Simulation summary

Compound & Space group & Functional & Cell volume [Å³] & Number of formula units Z & Volume per atom [Å³] \\
\hline
Cr$_3$FeB$_2$ & Fmm2 & MACE-MPA-0 (machine-learned potential) & 220.1 & 4 & 9.171 \\